Simulation summary

compound & space group & case & theory & remark & result & experiment \\
\hline
HfLuB$_{4}$ & No. 47 & - & PET-OMAD-S (machine-learned potential) & - & lowest ω$_{opt}$(Γ) (< 0 if imaginary) 142.8 cm⁻¹; mean linear expansion coefficient α at 300 K 10.30 ppm/K; Grüneisen coefficient at a temperature of 300 K 2.645; C$_{p}$ at 300 K 105.96 J/(mol K); entropy S at T = 298.15 K 99.42 J/(mol K) & - \\
an amorphous solid of 12.1% Na2O, 13.5% K2O, 15.9% BaO, 4.3% Al2O3, 54.2% P2O5 by moles & - & - & r2SCAN+rVV10 & a learned potential made the glass & phonon entropy S$_{ph}$ (T = 300 K) 2.30 k_B per atom; zero-point vibrational energy 91.7 meV atom⁻¹ & - \\
glassy Co$_{21}$Fe$_{57}$Mo$_{10}$Ta$_{12}$ & - & - & r2SCAN & a learned potential made the glass & phonon entropy S$_{ph}$ (T = 300 K) 3.79 k_B per atom; zero-point vibrational energy 34.2 meV atom⁻¹ & - \\
Ni15GaAl4 & P4/mmm & - & r2SCAN & - & convex hull distance ΔE$_{hull}$ 0.0 meV atom⁻¹; E$_{coh}$ per atom 4.75 eV per atom; total density of states (TDOS) at E$_{F}$ 0.51 per eV per atom; γ$_{band}$ 24.0 mJ/(mol K²); crystal density 8.00 g/cc & - \\
Nd2AuP2O & C2/m & - & r2SCAN & 4f levels left out & convex hull distance ΔE$_{hull}$ 0.0 meV atom⁻¹; total density of states (TDOS) at E$_{F}$ 0.07 per eV per atom; γ$_{band}$ 0.90 mJ/(mol K²); crystal density 7.72 g/cc; formation energy with SOC -1.857 eV per atom & - \\
CuMnIn4S8 & R3m & - & r2SCAN & - & Cv (T = 50 K) 91 J/(mol K); Cv (T = 100 K) 199 J/(mol K); Cv (T = 200 K) 294 J/(mol K); Cv (T = 298 K) 322 J/(mol K); Cv (T = 600 K) 342 J/(mol K); Cv (T = 1000 K) 347 J/(mol K) & - \\
VMn$_{2}$As(110) surface & No. 225 & 16.0 Å film & PBEsol+DMFT & - & Sommerfeld parameter γ 13.276 mJ/(mol K²) & - \\
La2Co3RhPt6 & C2/m & - & PBEsol+DMFT & not the ground state & Sommerfeld parameter γ 129.8 mJ/(mol K²) & - \\
Ca2La3Sn4 & P21/c & - & r2SCAN & - & convex hull distance ΔE$_{hull}$ 94 meV atom⁻¹; E$_{coh}$ per atom 4.03 eV per atom; total density of states (TDOS) at E$_{F}$ 0.52 per eV per atom; γ$_{band}$ 11.07 mJ/(mol K²); crystal density 5.35 g/cc; formation energy with SOC -0.813 eV per atom & - \\
Y$_{5}$N & No. 166 & - & a learned potential, harmonic, at constant volume, without any electrons' part, on a structure that the potential relaxed and DFT didn't & - & harmonic heat capacity at 298 K by a learned potential 139.8 J/(mol K) & - \\
dhcp yttrium (Y) & No. 194 & - & r2SCAN & - & convex hull distance ΔE$_{hull}$ 31 meV atom⁻¹; E$_{coh}$ per atom 4.09 eV per atom; total density of states (TDOS) at E$_{F}$ 1.33 per eV per atom; γ$_{band}$ 3.14 mJ/(mol K²); crystal density 4.39 g/cc & Y (hexagonal, P63/mmc): cohesive energy = 4.37 eV per atom, density = 4.5 g/cm³; Y (α, P63/mmc): Sommerfeld coefficient = 7.878 mJ/(mol K²) \\
TaNi$_{14}$In & No. 123 & - & r2SCAN & - & convex hull distance ΔE$_{hull}$ 65 meV atom⁻¹; E$_{coh}$ per atom 4.77 eV per atom; total density of states (TDOS) at E$_{F}$ 0.99 per eV per atom; γ$_{band}$ 37.4 mJ/(mol K²); crystal density 10.15 g/cc; formation energy with SOC -0.057 eV per atom & - \\